First-principles data

When Cs$_{2}$Sn$_{3}$Br$_{8}$ (#12) is calculated with r2SCAN+rVV10, the d$_{NN}$(Sn–Br) is 2.81 Å and the d$_{NN}$(Cs–Br) is 3.52 Å.

When LaPtP (#194) is calculated with r²SCAN, the d$_{NN}$(Pt–P) is 2.45 Å, the d$_{NN}$(La–P) is 3.17 Å and the d$_{NN}$(La–Pt) is 3.17 Å.

We ran r2SCAN+rVV10 on Cs$_{2}$BaI$_{2}$Cl$_{2}$ (#139) and found that its d$_{NN}$(Ba–Cl) is 2.94 Å, its d$_{NN}$(Ba–I) is 3.38 Å and its d$_{NN}$(Cs–I) is 3.76 Å.

When C$_{28}$H$_{12}$F$_{2}$I$_{2}$N$_{4}$S$_{12}$ (#2) is calculated with r2SCAN+rVV10, the d$_{NN}$(C–H) is 1.08 Å, the d$_{NN}$(C–N) is 1.16 Å, the minimum C–C interatomic distance is 1.34 Å, the d$_{NN}$(C–F) is 1.35 Å, the d$_{NN}$(C–S) is 1.73 Å and the d$_{NN}$(C–I) is 2.08 Å.

When TlBS$_{3}$ (#9) is calculated with r²SCAN, the d$_{NN}$(B–S) is 1.90 Å and the d$_{NN}$(Tl–S) is 3.23 Å.

We ran r²SCAN on SnGeO$_{3}$ (#148) and found that its d$_{NN}$(Ge–O) is 1.74 Å and its d$_{NN}$(Sn–O) is 2.15 Å.

When BaMgVF7 (P21/c) is calculated with r2SCAN+U, the d$_{NN}$(V–F) is 1.88 Å, the d$_{NN}$(Mg–F) is 1.90 Å and the d$_{NN}$(Ba–F) is 2.59 Å.

When Ba2SrPuO6 (P21/c) is calculated with r2SCAN+U, the d$_{NN}$(Pu–O) is 2.06 Å, the d$_{NN}$(Sr–O) is 2.46 Å and the d$_{NN}$(Ba–O) is 2.66 Å.

We ran r²SCAN on PtSn$_{5}$ (#140) and found that its d$_{NN}$(Pt–Sn) is 2.83 Å and its minimum Sn–Sn interatomic distance is 3.00 Å.

We ran r²SCAN on SrMgBe2H8 (P-3) and found that its d$_{NN}$(Be–H) is 1.42 Å, its d$_{NN}$(Mg–H) is 1.91 Å and its d$_{NN}$(Sr–H) is 2.62 Å.

When La$_{3}$MnGaSe$_{7}$ (#173) is calculated with r2SCAN+rVV10, the d$_{NN}$(Ga–Se) is 2.36 Å, the d$_{NN}$(Mn–Se) is 2.69 Å and the d$_{NN}$(La–Se) is 2.98 Å.

When Fe$_{4}$Ni$_{4}$Rh$_{5}$ (#87) is calculated with r²SCAN, the minimum Ni–Ni interatomic distance is 2.45 Å, the d$_{NN}$(Ni–Rh) is 2.53 Å and the d$_{NN}$(Fe–Rh) is 2.54 Å.